Computed values

Task: estimate the PET-MAD-S 1.6 (machine-learned potential) result for MoVC2 (R-3m).
Answer: elastic constant C44 184.8 GPa, Poisson's ratio (Hill average) 0.266, longitudinal speed of sound in a polycrystal 7.902 km/s, transverse speed of sound in a polycrystal 4.462 km/s and elastic Debye temperature 693.8 K

Q: What does MACE-MPA-0 (machine-learned potential) give for NiAs-type nickel(II) telluride?
A: The elastic constant C44 is 34.80 GPa, the Poisson's ratio (Hill average) is 0.331, the longitudinal speed of sound in a polycrystal is 4.120 km/s, the transverse speed of sound in a polycrystal is 2.069 km/s and the elastic Debye temperature is 260.1 K.

Task: estimate the SevenNet-l3i5+D3(BJ) (machine-learned potential) result for rhombohedral zinc silicon nitride (R3m).
Answer: elastic constant C44 70.03 GPa, Poisson's ratio (Hill average) 0.310, longitudinal speed of sound in a polycrystal 8.033 km/s, transverse speed of sound in a polycrystal 4.216 km/s and elastic Debye temperature 641.6 K

Task: estimate the PET-OMAD-S (machine-learned potential) result for hexagonal NaSnAs (P6_3mc).
Answer: elastic constant C44 12.32 GPa, Poisson's ratio (Hill average) 0.260, longitudinal speed of sound in a polycrystal 3.314 km/s, transverse speed of sound in a polycrystal 1.889 km/s and elastic Debye temperature 208.8 K

Task: estimate the PBEsol result for L12 LuPt3 (Pm-3m).
Answer: elastic constant C44 119.2 GPa, Poisson's ratio (Hill average) 0.303, longitudinal speed of sound in a polycrystal 4.188 km/s, transverse speed of sound in a polycrystal 2.225 km/s and elastic Debye temperature 291.9 K

Q: What does r2SCAN give for cubic CoAgAl2 (Fm-3m)?
A: The elastic constant C44 is 84.68 GPa, the Drude plasma energy (mean over directions) is 6.052 eV, the resistivity times mean free path, ρλ (mean over directions) is 8.422 10⁻¹⁶ Ω m², the Poisson's ratio (Hill average) is 0.353, the longitudinal speed of sound in a polycrystal is 5.635 km/s and the transverse speed of sound in a polycrystal is 2.683 km/s.

Q: What does PBE give for LiMgPdCd (F-43m)?
A: The elastic constant C44 is 46.70 GPa and the Poisson's ratio (Hill average) is 0.341.

Task: estimate the PET-OMat-S (machine-learned potential) result for tetragonal TiSi2C3 (I-4m2).
Answer: elastic constant C44 43.30 GPa, Poisson's ratio (Hill average) 0.330, longitudinal speed of sound in a polycrystal 9.054 km/s, transverse speed of sound in a polycrystal 4.558 km/s and elastic Debye temperature 675.4 K